First-principles data

Crystal; Symmetry; Case; Theory; Result
Ba3Te2O9; R-3c; at 300 K; r2SCAN; "median mean free path of heat-carrying phonons 2.2 nm; median phonon group velocity (heat-carrying modes) 1.8 km s⁻¹; median relaxation time of heat-carrying phonons 1.4 ps"
SmIrGe2; Immm; -; r2SCAN; "ε″ (interband, 0.5 eV) 47; ε″ (interband, 0.75 eV) 26; ε″ (interband, 1 eV) 27; ε″ (interband, 1.25 eV) 19; ε″ (interband, 1.5 eV) 15; ε″ (interband, 2 eV) 15"
Li2SnSiS4; Cm; -; r2SCAN shifted to the HSE06 gap; "static refractive index n(0) 2.46; high-frequency relative permittivity 6.07; index of refraction at 589 nm 2.68; Δn (long-wavelength limit) 0.218; optical anisotropy Δn (589 nm) 0.351; Abbe coefficient 7.6"
Im-3m Na(110)/Pnma GdAlO3(100); -; -; r2SCAN+rVV10; "shortest interatomic distance across the interface 2.37 angstrom; dipole-induced potential shift at the interface 0.0712 eV"